DFT results

Q: What does r²SCAN give for the (110) face of rock-salt SSc (terminated by SSc over SSc)?
A: The work function is 2.9 eV.

Q: What does r2SCAN+SOC give for the (110) face of Au5Ca4In (space group P4/mmm) (slab thickness = 7.6 Å)?
A: The work function is 3.2 eV.

Task: estimate the r²SCAN result for the (101) face of Ba4Mo3O10 (space group I4/mmm) (terminated by O over Ba, O, Ba and O).
Answer: work function 1.5 eV

Q: What does r²SCAN give for the (101) surface of SrAgZn (space group Imm2) (ending in 2 Zn over 2 Ag)?
A: The work function is 3.7 eV.